- LuAlH$_{6}$ (space group R$\bar{3}$m): DFT (r2SCAN) (remark: doubtful) reciprocal of the direction-averaged inverse hole effective mass 0.464 m₀
- CsRbTeF6 (space group P3): r2SCAN+SOC (remark: doubtful) reciprocal of the direction-averaged inverse hole effective mass 7.026 m₀
- CsYIn$_{2}$I$_{6}$ (space group R3): DFT-PBEsol reciprocal of the direction-averaged inverse hole effective mass 0.594 m₀, VRH shear modulus G 1.71 GPa, modulus of elasticity (Hill average) 4.87 GPa, elastic constant C$_{11}$ 13.86 GPa, elastic constant C$_{12}$ 12.62 GPa, elastic constant C$_{13}$ 9.35 GPa
- NaSrHgBi (space group F-43m), -4.5% biaxial strain in the (001) plane, other dimensions held: GLLB-SC (remark: doubtful) reciprocal of the direction-averaged inverse hole effective mass 0.244 m₀
- CdBiI (space group P2$_{1}$/m): DFT (LDA) reciprocal of the direction-averaged inverse hole effective mass 0.342 m₀, VRH shear modulus G 9.78 GPa, modulus of elasticity (Hill average) 25.48 GPa, Poisson's ratio (Voigt–Reuss–Hill average) 0.302
- C$_{10}$H$_{6}$S$_{2}$ (space group P$\bar{1}$): DFT (LDA) (remark: doubtful) reciprocal of the direction-averaged inverse hole effective mass 3.807 m₀
- Sc$_{2}$In$_{2}$Al$_{3}$N$_{7}$ (space group Cm): DFT-PBEsol (remark: doubtful) reciprocal of the direction-averaged inverse hole effective mass 1.065 m₀
- Y$_{2}$B$_{2}$O$_{4}$SeS (space group Cm): r2SCAN+D3(BJ) (remark: doubtful) reciprocal of the direction-averaged inverse hole effective mass 0.815 m₀
- HfO3 (space group Cmcm), -0.5% biaxial strain in the (010) plane: rev-vdW-DF2 (remark: doubtful) reciprocal of the direction-averaged inverse hole effective mass 3.371 m₀
- BaSrSn$_{2}$F$_{12}$ (space group R$\bar{3}$m): DFT (r2SCAN) reciprocal of the direction-averaged inverse hole effective mass 3.185 m₀
- CuNb3O8 (space group C2/c): DFT-PBEsol reciprocal of the direction-averaged inverse hole effective mass 2.226 m₀, VRH shear modulus G 49.28 GPa, modulus of elasticity (Hill average) 132.6 GPa, Poisson's ratio (Voigt–Reuss–Hill average) 0.346, speed of sound (longitudinal, polycrystalline) 6.053 km/s
- CsRbNaAlH$_{6}$ (space group F$\bar{4}$3m): HLE17 reciprocal of the direction-averaged inverse hole effective mass 1.580 m₀
- C$_{7}$H$_{7}$NO$_{2}$S$_{4}$ (space group P2$_{1}$/c), pressure: 1 GPa: MGGAC (remark: doubtful) reciprocal of the direction-averaged inverse hole effective mass 4.595 m₀
- C4H21NO6 (space group P21/m), at 1 GPa: HSE06+D3(BJ) (remark: doubtful) reciprocal of the direction-averaged inverse hole effective mass 4.193 m₀
- tungstia (WO$_{3}$) (space group Pbcn), +3.6% axial strain in the [001] direction: TASK (remark: doubtful) reciprocal of the direction-averaged inverse hole effective mass 1.587 m₀
- Na$_{2}$Mg$_{2}$AsBi (space group P4mm): DFT (LDA) (remark: doubtful) reciprocal of the direction-averaged inverse hole effective mass 0.373 m₀
- Be2ZnCd2SSe4 (space group Cm): DFT (LDA) reciprocal of the direction-averaged inverse hole effective mass 0.702 m₀
- Ca$_{2}$HfS$_{4}$ (space group Pbam), lattice fixed to that of Sr$_{2}$HfS$_{4}$: DFT (LDA) reciprocal of the direction-averaged inverse hole effective mass 0.647 m₀
- Na$_{2}$HfZr$_{3}$N$_{6}$ (space group Cm): DFT-PBEsol (remark: doubtful) reciprocal of the direction-averaged inverse hole effective mass 0.475 m₀
- WMoAs2Br2 (space group P3m1), -2% biaxial strain in the (0001) plane: TASK reciprocal of the direction-averaged inverse hole effective mass 1.731 m₀
- H₂AlCl₅ (space group P1, triclinic): DFT (LDA) (remark: doubtful) reciprocal of the direction-averaged inverse hole effective mass 6.589 m₀
- Na3In3Se2S4 (space group C2/m): DFT-PBEsol (remark: doubtful) reciprocal of the direction-averaged inverse hole effective mass 0.634 m₀
- GeBi$_{2}$Te$_{4}$ (space group R$\bar{3}$m), -1.2% axial strain in the [11$\bar{2}$0] direction: rVV10 reciprocal of the direction-averaged inverse hole effective mass 0.108 m₀, total energy per atom referenced to zero strain 0.795 meV per atom, uniaxial stress σ (positive in tension) -0.625 GPa
- Mg3ZnSTe3 (space group R3m): TASK reciprocal of the direction-averaged inverse hole effective mass 0.558 m₀